Computed values

1. Ba2CaTe3 (space group P-3m1): r2SCAN+rVV10 unsigned quadrupole coupling constant (QCC) of Ca 0.496 MHz, Ca NQR frequency ν_NQR (highest line) 0.106 MHz
2. Zr3NiRhIrAl3 (space group No. 174): r2SCAN meta-GGA unsigned quadrupole coupling constant (QCC) of Ni 10.4 MHz, Ni NQR frequency ν_NQR (highest line) 5.21 MHz, EFG Vzz (Rh) 17.7 ×10²¹ V/m², asymmetry parameter η of the Rh EFG tensor 0.00, EFG Vzz (Al) 0.88 ×10²¹ V/m², asymmetry parameter η of the Al EFG tensor 0.55
3. Cu2ZnSiTe2Se2 (space group No. 42): r2SCAN meta-GGA unsigned quadrupole coupling constant (QCC) of Zn 6.71 MHz, Zn NQR frequency ν_NQR (highest line) 1.84 MHz, EFG Vzz (Si) -0.59 ×10²¹ V/m², asymmetry parameter η of the Si EFG tensor 0.11, EFG Vzz (Te) 40.7 ×10²¹ V/m², asymmetry parameter η of the Te EFG tensor 0.68
4. Nb-Co-Zn compound Nb2Co2Zn (space group No. 127): r2SCAN meta-GGA unsigned quadrupole coupling constant (QCC) of Co 55.3 MHz, Co NQR frequency ν_NQR (highest line) 11.8 MHz, EFG Vzz (Zn) 3.90 ×10²¹ V/m², asymmetry parameter η of the Zn EFG tensor 0.00, unsigned quadrupole coupling constant (QCC) of Zn 11.5 MHz, Zn NQR frequency ν_NQR (highest line) 3.45 MHz
5. HfAl2Ge (space group I4/mmm): r2SCAN meta-GGA unsigned quadrupole coupling constant (QCC) of Al 1.50 MHz, Al NQR frequency ν_NQR (highest line) 0.451 MHz, EFG Vzz (Ge) 17.3 ×10²¹ V/m², asymmetry parameter η of the Ge EFG tensor 0.00, unsigned quadrupole coupling constant (QCC) of Ge 81.8 MHz, Ge NQR frequency ν_NQR (highest line) 13.6 MHz
6. Co3InSnS2 (space group R-3m): r2SCAN meta-GGA unsigned quadrupole coupling constant (QCC) of In 506 MHz, In NQR frequency ν_NQR (highest line) 84.4 MHz, EFG Vzz (Sn) 42.5 ×10²¹ V/m², asymmetry parameter η of the Sn EFG tensor 0.00, EFG Vzz (S) -3.82 ×10²¹ V/m², asymmetry parameter η of the S EFG tensor 0.00
7. ZrCu (space group P21/m): r2SCAN meta-GGA unsigned quadrupole coupling constant (QCC) of Cu 26.7 MHz, Cu NQR frequency ν_NQR (highest line) 13.4 MHz
8. Zr-Zn-Al compound ZrZn11Al (space group No. 12): r2SCAN meta-GGA unsigned quadrupole coupling constant (QCC) of Al 1.91 MHz, Al NQR frequency ν_NQR (highest line) 0.571 MHz
9. Sr-Ag-Al compound SrAg5Al2 (space group No. 71): r2SCAN meta-GGA unsigned quadrupole coupling constant (QCC) of Al 6.89 MHz, Al NQR frequency ν_NQR (highest line) 1.84 MHz
10. Na2CrMoO4 (sodium chromium molybdenum oxide) (space group No. 10): r2SCAN+U unsigned quadrupole coupling constant (QCC) of Mo 1.86 MHz, Mo NQR frequency ν_NQR (highest line) 0.508 MHz
11. CsTi2Br7 (cesium titanium bromide) (space group No. 11): r2SCAN+U+rVV10 unsigned quadrupole coupling constant (QCC) of Ti 37.7 MHz, Ti NQR frequency ν_NQR (highest line) 8.08 MHz
12. HfTi4Ni (space group P4/mmm): r2SCAN meta-GGA unsigned quadrupole coupling constant (QCC) of Ni 9.44 MHz, Ni NQR frequency ν_NQR (highest line) 4.72 MHz
13. AcGeSbO6 (space group P-31c): r2SCAN meta-GGA unsigned quadrupole coupling constant (QCC) of O 4.55 MHz, O NQR frequency ν_NQR (highest line) 1.22 MHz
14. Ba8CuN2 (space group C2/m): r2SCAN+rVV10 unsigned quadrupole coupling constant (QCC) of N 0.249 MHz, N NQR frequency ν_NQR (highest line) 0.247 MHz
15. BaSrCu3CmO7 (space group Pmm2): r2SCAN+U unsigned quadrupole coupling constant (QCC) of Sr 39.8 MHz, Sr NQR frequency ν_NQR (highest line) 6.36 MHz
16. CaN2F2 (space group No. 12): r2SCAN+rVV10 unsigned quadrupole coupling constant (QCC) of N 5.68 MHz, N NQR frequency ν_NQR (highest line) 4.28 MHz, EFG Vzz (F) -1.42 ×10²¹ V/m², asymmetry parameter η of the F EFG tensor 0.05
17. Mg2Pt8Sb (space group P4/mmm): r2SCAN meta-GGA unsigned quadrupole coupling constant (QCC) of Sb 24.6 MHz, Sb NQR frequency ν_NQR (highest line) 7.39 MHz
18. Rb2TaNiS4 (rubidium tantalum nickel sulfide) (space group No. 70): r2SCAN+rVV10 unsigned quadrupole coupling constant (QCC) of Ni 71.0 MHz, Ni NQR frequency ν_NQR (highest line) 35.7 MHz, EFG Vzz (Ta) -19.4 ×10²¹ V/m², asymmetry parameter η of the Ta EFG tensor 0.07, unsigned quadrupole coupling constant (QCC) of Ta 1485 MHz, Ta NQR frequency ν_NQR (highest line) 318 MHz
19. BaAuSbTe3 (space group P21/m): r2SCAN+rVV10 unsigned quadrupole coupling constant (QCC) of Sb 85.7 MHz, Sb NQR frequency ν_NQR (highest line) 25.7 MHz
20. BaPd2PtAs2 (barium palladium platinum arsenide) (space group No. 139): r2SCAN meta-GGA unsigned quadrupole coupling constant (QCC) of As 61.5 MHz, As NQR frequency ν_NQR (highest line) 30.8 MHz
21. Li5AsS4Br2 (space group Amm2): r2SCAN meta-GGA unsigned quadrupole coupling constant (QCC) of Br 38.0 MHz, Br NQR frequency ν_NQR (highest line) 20.7 MHz
22. ScOF (scandium oxyfluoride) (space group No. 70): r2SCAN meta-GGA unsigned quadrupole coupling constant (QCC) of O 0.268 MHz, O NQR frequency ν_NQR (highest line) 0.073 MHz, EFG Vzz (F) 5.60 ×10²¹ V/m², asymmetry parameter η of the F EFG tensor 0.13
23. K2ThMo3O12 (space group C2/c): r2SCAN meta-GGA unsigned quadrupole coupling constant (QCC) of Th 1305 MHz, Th NQR frequency ν_NQR (highest line) 347 MHz
24. Sc-Ga-Al compound Sc6GaAl (space group No. 123): r2SCAN meta-GGA unsigned quadrupole coupling constant (QCC) of Al 0.325 MHz, Al NQR frequency ν_NQR (highest line) 0.097 MHz